tetragonal BiAlNi₂Zr₂ (space group I4̄2d, tetragonal)
functional: r²SCAN
unit cell volume: 451.4 Å³
number of formula units Z: 4

RbCdBr3 (space group P63mc)
functional: LDA
unit cell volume (10 atoms): 309.4 Å³

La$_{2}$O (space group Fd-3m, No. 227)
functional: r²SCAN
unit cell volume: 1238 Å³
number of atoms in the cell: 48

LaIrPdAs$_{2}$ (space group P4/nmm, No. 129)
functional: r²SCAN
unit cell volume: 192.5 Å³
number of formula units Z: 2

ordered Sn$_{0.5}$Si$_{4.5}$C (space group Cm, No. 8)
functional: r²SCAN
unit cell volume (24 atoms): 403.3 Å³

InGaS$_{3}$ (space group R3c, No. 161)
functional: PBEsol
unit cell volume (hexagonal axes): 595.6 Å³
number of formula units Z: 6

Co4Ga3Ge (space group Im-3m)
functional: r²SCAN
unit cell volume: 187.4 Å³
number of formula units Z: 2

SnZnO2 (space group P4mm)
functional: vdW-DF-C09
unit cell volume (4 atoms): 62.97 Å³

PtZr$_{3}$SSe$_{7}$ (space group P3m1, No. 156)
functional: rVV10
unit cell volume: 296.4 Å³
number of formula units Z: 1

CoFe (space group Pm-3m)
functional: MACE-MPA-0 (machine-learned potential)
unit cell volume (2 atoms): 23.31 Å³
volume per atom: 11.66 Å³

PbGeS$_{2}$ (space group Pmc2$_{1}$, No. 26)
functional: optB86b-vdW
unit cell volume: 185.8 Å³
number of atoms in the cell: 8
volume per atom: 23.22 Å³

Sn6Si3C (space group I-4m2)
functional: PET-OMat-S (machine-learned potential)
unit cell volume: 536.1 Å³
number of formula units Z: 2
volume per atom: 26.80 Å³

Ga$_{4}$As$_{3}$P (space group Cm, No. 8)
functional: PET-MAD-S 1.6 (machine-learned potential)
unit cell volume: 354.7 Å³
number of formula units Z: 2

Cs$_{2}$PbZnBr$_{6}$ (space group Pmm2, No. 25)
functional: LDA
unit cell volume (10 atoms): 336.4 Å³

HgAs (space group R-3m, No. 166)
functional: r2SCAN+rVV10
unit cell volume (hexagonal axes, 12 atoms): 323.5 Å³

MgAgAs-type TiPtGe
functional: RPBE
unit cell volume: 218.7 Å³
number of atoms in the cell: 12

ScAgZn$_{2}$ (space group Fm-3m, No. 225)
functional: r²SCAN
unit cell volume (Z = 4): 263.3 Å³

Ba$_{24}$HfSn$_{7}$O$_{40}$ (space group I-4m2, No. 119)
functional: HSE06
unit cell volume: 2665 Å³
number of atoms in the cell: 144
volume per atom: 18.51 Å³

(NH$_{4}$)$_{2}$Cu$_{3}$(PO$_{3}$F)$_{4}$ (space group P2$_{1}$/c, No. 14)
functional: r2SCAN+rVV10
unit cell volume: 658.7 Å³
number of atoms in the cell: 66
volume per atom: 9.980 Å³

C15H17F2NO (space group P-1)
functional: r2SCAN+rVV10
unit cell volume (72 atoms): 608.4 Å³

CsNa$_{2}$TaS$_{4}$ (space group I-42m, No. 121)
functional: Hartree-Fock
unit cell volume: 529.3 Å³
number of atoms in the cell: 16

ZrGeSb (space group P4/nmm, No. 129)
functional: SevenNet-l3i5 (machine-learned potential)
unit cell volume: 128.8 Å³
number of atoms in the cell: 6
volume per atom: 21.47 Å³

HgZn3Se4 (space group P3m1)
functional: Stillinger-Weber (force field)
unit cell volume: 192.1 Å³
number of atoms in the cell: 8

Ge3Si3N8 (space group Pm)
functional: PET-MAD-S 1.6+D3(BJ) (machine-learned potential)
unit cell volume: 157.2 Å³
number of atoms in the cell: 14